K4Au3 (space group #220) by PBE -> unit cell volume 1033 Å³, number of formula units Z 4, volume per atom 36.89 Å³
HgSb2 (space group P-3m1) by r2SCAN -> unit cell volume 89.62 Å³, number of atoms in the cell 3, volume per atom 29.87 Å³
Pd2HgNiO4 (space group C2/m) by MACE-MPA-0 (machine-learned potential) -> volume of the conventional unit cell 227.0 Å³, number of atoms in the cell 16
Ti3BC3 (space group P4/mmm) by PET-OMAD-S (machine-learned potential) -> cell volume V 67.83 Å³, number of formula units Z 1, volume per atom 9.690 Å³